Computed values

gallium nitride, nearest-neighbor S<sub>N</sub>–Zn<sub>Ga</sub> pair by DFT-HSE06 (remark: shallow levels aren't counted) => only stable defect charge 0 e
zinc-blende Si<sub>0.5</sub>Ge<sub>0.5</sub>, nearest-neighbor B<sub>Ge</sub>–P<sub>Ge</sub> pair, ordered mixed crystal by DFT-HSE06 (remark: shallow levels aren't counted) => only stable defect charge 0 e
gallium phosphide, nearest-neighbor H<sub>i</sub>–H<sub>i</sub> pair by DFT-HSE06 (remark: shallow levels aren't counted) => only stable defect charge 0 e
CuAu-I ordered InGaAs2 (space group P-4m2), As vacancy, an ordered alloy by DFT-HSE06 (remark: shallow levels aren't counted) => only stable defect charge 1 e
silicon, point defect Ni<sub>i</sub> by DFT-HSE06 (remark: shallow levels aren't counted) => only stable defect charge 0 e
zinc-blende GaAs (space group F-43m), Si on Ga's site by DFT-HSE06 (remark: shallow levels aren't counted) => only stable defect charge 1 e